Computed values

Cd₄TeSe₃ in P4̄3m
functional: bond-order (force field)
unit cell volume: 232.7 Å³
number of formula units Z: 1

L11 PtCu
functional: PBEsol
unit cell volume (hexagonal axes, Z = 3): 80.39 Å³

PtNi₂Cu₃ in Cm
functional: r²SCAN
unit cell volume (Z = 2): 142.0 Å³

Ru₂MnSn in I4/mmm
functional: r²SCAN
unit cell volume (16 atoms): 239.4 Å³

Y₂FeGe₆ in Amm2
functional: r²SCAN
cell volume V: 353.2 Å³
number of atoms in the cell: 18
volume per atom: 19.62 Å³

LuSc₃O₆ in C2/c
functional: PBE
volume of the conventional unit cell: 534.8 Å³
number of formula units Z: 4

TiRhP in P6̄2m
functional: PBEsol
cell volume (Z = 3): 121.3 Å³
volume per atom: 13.48 Å³

C₁₄H₈Te₂ in P2₁/c
functional: HSE06+D3(BJ)
cell volume V: 603.3 Å³
number of formula units Z: 2